Crystal & Space group & Case & Functional & Result \\
\hline
trigonal Pt₃Sc₂Ti & P3̄m1, No. 164 & wavelength: 633, thickness: 10 & GGA-PBEsol & smallest principal plasma frequency ħω_p 4.81 eV; ratio of the two largest principal plasma energies (smaller/larger) 1; reflectivity at 633 nm 61 %; −ε′/ε″ (633 nm) 0.67; perceptual lightness L* 74; CIELAB a* 9 \\
hexagonal BaTl₅ & P6/mmm, No. 191 & wavelength: 250, thickness: 10 & GGA-PBEsol & smallest principal plasma frequency ħω_p 5.44 eV; ratio of the two largest principal plasma energies (smaller/larger) 0.79; reflectivity at 250 nm 58 %; −ε′/ε″ (250 nm) 1.18; perceptual lightness L* 87; CIELAB a* 2 \\
LiPtSb & F-43m & wavelength: 633, thickness: 10 & GGA-PBEsol & smallest principal plasma frequency ħω_p 7.04 eV; reflectivity at 633 nm 84 %; −ε′/ε″ (633 nm) 2.98; perceptual lightness L* 86; CIELAB a* 0.00; CIELAB b* 36 \\
cubic O₆ReSr₂Ta & Fm3̄m, No. 225 & wavelength: 633, thickness: 10 & GGA-PBEsol & smallest principal plasma frequency ħω_p 3.91 eV; transparency bandwidth above the lowest plasmon energy 0.21 eV; reflectivity at 633 nm 55 %; −ε′/ε″ (633 nm) 0.39; perceptual lightness L* 76; CIELAB a* -10 \\
tetragonal KMg₂Na₂Sb₄ & P4/nmm, No. 129 & - & r²SCAN & smallest principal plasma frequency ħω_p 0.03 eV; α_sol (flat surface) 46 %; −ε′/ε″ (555 nm) 0.00; reflectivity at 555 nm 44 %; reflectance difference between polarizations at 555 nm 31 points \\
cubic BaBiPt & P2₁3, No. 198 & wavelength: 633, thickness: 10 & GGA-PBEsol & smallest principal plasma frequency ħω_p 1.18 eV; reflectivity at 633 nm 40 %; −ε′/ε″ (633 nm) 0.00; perceptual lightness L* 70; CIELAB a* 3; CIELAB b* 1 \\
cubic BiPd₆Pm & Fm3̄m, No. 225 & wavelength: 633, thickness: 10 & GGA-PBEsol & smallest principal plasma frequency ħω_p 3.28 eV; reflectivity at 633 nm 48 %; −ε′/ε″ (633 nm) 0.00; perceptual lightness L* 75; CIELAB a* 2; CIELAB b* -3 \\
trigonal ClSZr & P3m1, No. 156 & - & r²SCAN & smallest principal plasma frequency ħω_p 0.80 eV; α_sol (flat surface) 65 %; −ε′/ε″ (633 nm) 0.00; reflectivity at 633 nm 12 %; T_vis (daylight, 10 nm thick film) 90 % \\
trigonal Cu₂Mg₃Sn₃ & P3m1, No. 156 & - & r²SCAN & smallest principal plasma frequency ħω_p 3.65 eV; α_sol (flat surface) 30 %; −ε′/ε″ (633 nm) 1.60; reflectivity at 633 nm 72 %; T_vis (daylight, 10 nm thick film) 60 %; reflectance difference between polarizations at 633 nm 7 points \\
tetragonal Ca₃InS₄ & I4/mmm, No. 139 & - & r²SCAN+rVV10 & smallest principal plasma frequency ħω_p 0.21 eV; α_sol (flat surface) 69 %; −ε′/ε″ (633 nm) 0.00; reflectivity at 633 nm 12 %; T_vis (daylight, 10 nm thick film) 91 %; reflectance difference between polarizations at 633 nm 12 points \\
trigonal ZnC₂ (zinc acetylide) & P3̄m1, No. 164 & wavelength: 633, thickness: 10 & r²SCAN & smallest principal plasma frequency ħω_p 0.07 eV; reflectivity at 633 nm 34 %; −ε′/ε″ (633 nm) 0.00; perceptual lightness L* 65; CIELAB a* -1; CIELAB b* -7 \\
tetragonal AgBa₂LiTe₄ & P4̄m2, No. 115 & - & r²SCAN & smallest principal plasma frequency ħω_p 0.07 eV; α_sol (flat surface) 56 %; −ε′/ε″ (633 nm) 0.00; reflectivity at 633 nm 17 %; T_vis (daylight, 10 nm thick film) 85 % \\
Sc2Hf3Ti7N12 & Cmmm & - & r²SCAN & smallest principal plasma frequency ħω_p 4.82 eV; α_sol (flat surface) 27 %; −ε′/ε″ (633 nm) 3.01; reflectivity at 633 nm 82 %; reflectance difference between polarizations at 633 nm 9 points; ratio of the two largest principal plasma energies (smaller/larger) 0.71 \\
tetragonal Bi₃Li₄Pd₃ & I4̄m2, No. 119 & - & r²SCAN & smallest principal plasma frequency ħω_p 5.43 eV; α_sol (flat surface) 27 %; −ε′/ε″ (633 nm) 3.56; reflectivity at 633 nm 85 %; T_vis (daylight, 10 nm thick film) 74 % \\
Cs2Cu3Se3 & Cm & - & r²SCAN+rVV10 & smallest principal plasma frequency ħω_p 0.19 eV; α_sol (flat surface) 72 %; −ε′/ε″ (633 nm) 0.00; reflectivity at 633 nm 7 % \\
Nb2NS2 & P-3m1 & wavelength: 633, thickness: 10 & r²SCAN & smallest principal plasma frequency ħω_p 1.08 eV; reflectivity at 633 nm 44 %; −ε′/ε″ (633 nm) 0.00; perceptual lightness L* 70; CIELAB a* 4; CIELAB b* -2 \\
cubic CdMg₂Pt & Fm3̄m, No. 225 & wavelength: 633, thickness: 10 & GGA-PBE & smallest principal plasma frequency ħω_p 7.52 eV; reflectivity at 633 nm 81 %; −ε′/ε″ (633 nm) 1.52; perceptual lightness L* 92; CIELAB a* -2; CIELAB b* 7 \\
hexagonal B₂C₆Ca & P6/mmm, No. 191 & - & r²SCAN & smallest principal plasma frequency ħω_p 0.71 eV; α_sol (flat surface) 58 %; −ε′/ε″ (532 nm) 0.84; reflectivity at 532 nm 51 %; T_vis (daylight, 10 nm thick film) 48 % \\
tetragonal Bi₄K₃Li₂ & I4/mmm, No. 139 & - & r²SCAN+rVV10 & smallest principal plasma frequency ħω_p 0.34 eV; α_sol (flat surface) 31 %; −ε′/ε″ (555 nm) 6.52; reflectivity at 555 nm 71 %; reflectance difference between polarizations at 555 nm 73 points \\
Ti4O5 & I4/m & - & r²SCAN+rVV10 & smallest principal plasma frequency ħω_p 3.07 eV; α_sol (flat surface) 25 %; −ε′/ε″ (633 nm) 1.49; reflectivity at 633 nm 78 %; reflectance difference between polarizations at 633 nm 4 points; T_vis (daylight, 10 nm thick film) 44 % \\
tetragonal CaIn₂NaSe₄ & I4̄m2, No. 119 & - & r²SCAN+rVV10 & smallest principal plasma frequency ħω_p 1.49 eV; α_sol (flat surface) 68 %; −ε′/ε″ (633 nm) 0.00; reflectivity at 633 nm 25 % \\
orthorhombic AgCaLi & Pnma, No. 62 & wavelength: 350, thickness: 10 & GGA-PBEsol & smallest principal plasma frequency ħω_p 3.87 eV; ratio of the two largest principal plasma energies (smaller/larger) 0.91; transparency bandwidth above the lowest plasmon energy 0.00 eV; reflectivity at 350 nm 48 %; −ε′/ε″ (350 nm) 0.95; perceptual lightness L* 90 \\
SrHgTl2 & P4/mmm & wavelength: 532, thickness: 10 & GGA-PBEsol & smallest principal plasma frequency ħω_p 6.46 eV; reflectivity at 532 nm 84 %; −ε′/ε″ (532 nm) 2.77; perceptual lightness L* 93; CIELAB a* -2; CIELAB b* 8 \\
KNa2Bi3 & Pmmm & - & r²SCAN+rVV10 & smallest principal plasma frequency ħω_p 2.92 eV; α_sol (flat surface) 36 %; −ε′/ε″ (555 nm) 1.73; reflectivity at 555 nm 64 %; reflectance difference between polarizations at 555 nm 76 points \\
trigonal F₆Hg₂InNb & P3, No. 143 & - & r²SCAN+rVV10 & smallest principal plasma frequency ħω_p 0.19 eV; α_sol (flat surface) 55 %; −ε′/ε″ (633 nm) 0.87; reflectivity at 633 nm 52 % \\
hexagonal I₃LuRb & P6₃/mmc, No. 194 & - & r²SCAN+rVV10 & smallest principal plasma frequency ħω_p 1.16 eV; α_sol (flat surface) 80 % \\
tetragonal F₂I₄Te & I4/mmm, No. 139 & - & r²SCAN & smallest principal plasma frequency ħω_p 0.22 eV; α_sol (flat surface) 46 %; −ε′/ε″ (633 nm) 0.00; reflectivity at 633 nm 58 %; T_vis (daylight, 10 nm thick film) 39 % \\
trigonal Cu₈Li₁₅Si₆ & P3̄, No. 147 & wavelength: 633, thickness: 10 & r²SCAN & smallest principal plasma frequency ħω_p 2.06 eV; ratio of the two largest principal plasma energies (smaller/larger) 1; reflectivity at 633 nm 56 %; −ε′/ε″ (633 nm) 0.23; perceptual lightness L* 78; CIELAB a* -6 \\
Li7TlSe2 & I4/mmm & - & r²SCAN+rVV10 & smallest principal plasma frequency ħω_p 0.21 eV; α_sol (flat surface) 57 %; −ε′/ε″ (633 nm) 0.00; reflectivity at 633 nm 13 % \\
LaRh3Ga2 & P6/mmm & wavelength: 633, thickness: 10 & r²SCAN+rVV10 & smallest principal plasma frequency ħω_p 3.43 eV; reflectivity at 633 nm 59 %; −ε′/ε″ (633 nm) 0.02; perceptual lightness L* 83; CIELAB a* -8; CIELAB b* 14 \\
hexagonal HgNb₃S₆ & P6̄m2, No. 187 & wavelength: 555, thickness: 200 & GGA-PBEsol & smallest principal plasma frequency ħω_p 2.02 eV; ratio of the two largest principal plasma energies (smaller/larger) 1; reflectivity at 555 nm 30 %; −ε′/ε″ (555 nm) 0.00; perceptual lightness L* 62; CIELAB a* 10 \\
tetragonal AlScTe & P4/nmm, No. 129 & wavelength: 800, thickness: 10 & GGA-PBEsol & smallest principal plasma frequency ħω_p 3.76 eV; reflectivity at 800 nm 50 %; −ε′/ε″ (800 nm) 0.00; perceptual lightness L* 74; CIELAB a* -4; CIELAB b* -1 \\